Calculated properties

PuI2 in P63mc was studied in r2SCAN+rVV10, where its energy above hull equals 26 meV/atom, its cohesive energy equals 3.58 eV/atom, its states at Fermi level equals 0.62 per eV per atom, its unenhanced Sommerfeld coefficient equals 4.41 mJ/(mol K²), its density equals 7.15 g/cm³ and its formation energy with spin-orbit coupling equals -1.298 eV/atom. a-Al₂₂W₄₉Zn₂₉ was studied in r2SCAN (remark: a learned potential made the glass; some cells are partly ordered), where its states at Fermi level equals 0.44 per eV per atom and its bare Sommerfeld coefficient equals 1.2 ×10⁻⁴ k_B/K per atom. Within r2SCAN, Ag3CuSe3 in C2/m is found to have an energy above hull of 80 meV/atom, a cohesive energy of 2.94 eV/atom, a states at Fermi level of 0.57 per eV per atom, an unenhanced Sommerfeld coefficient of 9.38 mJ/(mol K²) and a density of 7.14 g/cm³. Within r2SCAN+rVV10, CaIn2Bi2 in I4/mmm is found to have an energy above hull of 134 meV/atom, a cohesive energy of 2.81 eV/atom, a states at Fermi level of 0.41 per eV per atom, an unenhanced Sommerfeld coefficient of 4.75 mJ/(mol K²), a density of 7.40 g/cm³ and a formation energy with spin-orbit coupling of -0.296 eV/atom. Yb3InC in Pm-3m was studied in r2SCAN, where its cohesive energy equals 3.58 eV/atom, its states at Fermi level equals 2.33 per eV per atom, its unenhanced Sommerfeld coefficient equals 27.50 mJ/(mol K²), its density equals 9.19 g/cm³ and its formation energy with spin-orbit coupling equals -0.433 eV/atom. Within r2SCAN, Y2Cu2Au in P4/mbm is found to have an energy above hull of 85 meV/atom, a cohesive energy of 4.34 eV/atom, a states at Fermi level of 0.78 per eV per atom, an unenhanced Sommerfeld coefficient of 9.20 mJ/(mol K²), a density of 8.41 g/cm³ and a formation energy with spin-orbit coupling of -0.456 eV/atom. The (100) surface of Co2Ni3Cu2 in I4mm (3.7 Å film) was studied in PBEsol+DMFT, where its electronic heat capacity coefficient γ equals 196.00 mJ/(mol K²). A (100) slab of CaRhBi₂ in P4/nmm, #129 (9.0-Å-thick slab) was studied in PBEsol+DMFT, where its electronic heat capacity coefficient γ equals 3.612 mJ/(mol K²). Within r2SCAN, IrS2 in Pnma is found to have an isochoric heat capacity (50 K) of 9.3 J/(mol K), an isochoric heat capacity (100 K) of 27.6 J/(mol K), an isochoric heat capacity (200 K) of 53.7 J/(mol K), an isochoric heat capacity (298 K) of 63.6 J/(mol K), an isochoric heat capacity (600 K) of 71.7 J/(mol K) and an isochoric heat capacity (1000 K) of 73.8 J/(mol K). As measured, IrS2 (Pnma) has a heat capacity of 65.9 J/(mol K) (298.15 K). Within r2SCAN, Ba5Rh2Au in I4/mcm is found to have an energy above hull of 12 meV/atom, a cohesive energy of 3.42 eV/atom, a states at Fermi level of 0.81 per eV per atom, an unenhanced Sommerfeld coefficient of 15.28 mJ/(mol K²), a density of 6.60 g/cm³ and a formation energy with spin-orbit coupling of -0.353 eV/atom. GaSbO₃ in R3̄, #148 was studied in r2SCAN+rVV10, where its vibrational entropy (50 K) equals 8.0 J/(mol K), its vibrational entropy (100 K) equals 26.0 J/(mol K), its vibrational entropy (200 K) equals 65.5 J/(mol K), its vibrational entropy (298 K) equals 99.5 J/(mol K), its vibrational entropy (600 K) equals 174.5 J/(mol K) and its vibrational entropy (1000 K) equals 235.0 J/(mol K). Within r2SCAN+rVV10, NiIrTe4 in P2/m is found to have an energy above hull of 5 meV/atom, a cohesive energy of 4.04 eV/atom, a states at Fermi level of 0.33 per eV per atom, an unenhanced Sommerfeld coefficient of 4.62 mJ/(mol K²), a density of 8.91 g/cm³ and a formation energy with spin-orbit coupling of -0.280 eV/atom.